Computed values

Calculations on triclinic KCrVO6 (P-1) with r2SCAN+rVV10 yield a calculated density of 3.23 g cm⁻³, an energy above the lowest-energy combination of other phases of 42 meV/atom and a cohesive energy (E_coh) of 5.15 eV per atom.

Calculations on cubic Li6CoF8 (Fm-3m) with r2SCAN+U yield a calculated density of 3.08 g cm⁻³.

With DFT-r2SCAN, we obtain for hexagonal Li2CuN (P6/mmm) a calculated density of 3.54 g cm⁻³, a cohesive energy (E_coh) of 3.29 eV per atom and a DOS(E_F) of 0.044 per eV per atom.

With DFT-r2SCAN, we obtain for CsInO2 (P63/mmc) a calculated density of 6.85 g cm⁻³, an energy above the lowest-energy combination of other phases of 43 meV/atom and a cohesive energy (E_coh) of 3.83 eV per atom.